Task: estimate the r²SCAN result for alpha′-Ag₃In.
Answer: conventional cell volume (4 atoms) 73.42 Å³

Q: What does MACE-MPA-0+D3(BJ) (machine-learned potential) give for MgZnCdO₃ (space group P1, no. 1)?
A: The conventional cell volume is 160.2 Å³, the number of formula units Z is 2 and the volume per atom is 13.35 Å³.